DFT results

When ZrNbSiGe in Pmmm is calculated with GGA-PBEsol, the volume of the conventional unit cell is 67.88 Å³ and the number of formula units Z is 1.

We ran r²SCAN on Na₃La₂YS₆ in C2/m and found that its volume of the conventional unit cell (Z = 2) is 590.6 Å³.

When Cu₂Cl₃ in Imm2 is calculated with r²SCAN+rVV10, the volume of the conventional unit cell is 210.4 Å³ and the number of formula units Z is 2.

When Pt₄Ni₄Pd₃Si₅ in Pm is calculated with PET-OMat-S (machine-learned potential), the volume of the conventional unit cell is 224.9 Å³ and the number of atoms in the cell is 16.

We ran PET-OMat-S (machine-learned potential) on PtFeP₂ in P2₁/m and found that its volume of the conventional unit cell is 106.8 Å³, its number of formula units Z is 2 and its volume per atom is 13.35 Å³.

We ran SevenNet-l3i5 (machine-learned potential) on SrAl2ZrO6 in P4/mmm and found that its volume of the conventional unit cell is 103.2 Å³, its number of atoms in the cell is 10 and its volume per atom is 10.32 Å³.

We ran r²SCAN on BaMgIn2Ga in I-4m2 and found that its volume of the conventional unit cell (Z = 2) is 278.2 Å³.

When Li₄GdCu₅Cd₂ in P4/mbm is calculated with PBE+U, the volume of the conventional unit cell is 385.0 Å³, the number of atoms in the cell is 24 and the volume per atom is 16.04 Å³.

When FeNi₂Pd in I4/mmm is calculated with r²SCAN, the volume of the conventional unit cell is 96.56 Å³ and the number of atoms in the cell is 8.

When Ca3WO6 in P21/c is calculated with PET-OMat-S (machine-learned potential), the volume of the conventional unit cell is 267.0 Å³ and the number of formula units Z is 2.

When LaNi₂Si₂ in I4/mmm is calculated with LDA+U, the volume of the conventional unit cell is 155.7 Å³, the number of atoms in the cell is 10 and the volume per atom is 15.57 Å³.

When MoRu in C2 is calculated with PET-OMat-S (machine-learned potential), the volume of the conventional unit cell (Z = 6) is 177.6 Å³ and the volume per atom is 14.80 Å³.

When W₄Nb₃Mo in Cm is calculated with LDA, the volume of the conventional unit cell (Z = 2) is 255.3 Å³.

We ran r²SCAN on Y2ZrIr3 in P63/mmc and found that its volume of the conventional unit cell is 233.0 Å³, its number of formula units Z is 2 and its volume per atom is 19.42 Å³.

We ran BLYP on Ta₆CN₂ in P3̄1m and found that its volume of the conventional unit cell (Z = 1) is 126.7 Å³ and its volume per atom is 14.07 Å³.

We ran M06-SX on Ac₂SeTeCl₂ in P3̄m1 and found that its volume of the conventional unit cell (6 atoms) is 180.7 Å³.

We ran r²SCAN+rVV10 on Zn3AlAs3 in P-4m2 and found that its volume of the conventional unit cell is 1164 Å³ and its number of atoms in the cell is 56.

When EuThAs₂ in R3̄m is calculated with r²SCAN+rVV10, the volume of the conventional unit cell (hexagonal axes) is 332.9 Å³, the number of atoms in the cell is 12 and the volume per atom is 27.74 Å³.

When Zn2TeSe in P-4m2 is calculated with GGA-PBEsol, the volume of the conventional unit cell is 100.3 Å³, the number of formula units Z is 1 and the volume per atom is 25.06 Å³.

When WMnB₄ in R3̄m is calculated with r²SCAN, the volume of the conventional unit cell (hexagonal axes) is 304.9 Å³ and the number of formula units Z is 6.

We ran PW91 on CsCl-type RuTi and found that its volume of the conventional unit cell is 29.25 Å³, its number of atoms in the cell is 2 and its volume per atom is 14.62 Å³.

We ran GGA-PBEsol on LaPtNiZn in R3m and found that its volume of the conventional unit cell (hexagonal axes, 12 atoms) is 227.9 Å³.

We ran r²SCAN+rVV10 on UO₂(NO₃)₂·6H₂O in Cmc2₁ and found that its volume of the conventional unit cell (116 atoms) is 1104 Å³.

We ran r²SCAN on NiAs-type FeN in P63/mmc and found that its volume of the conventional unit cell is 34.68 Å³ and its number of atoms in the cell is 4.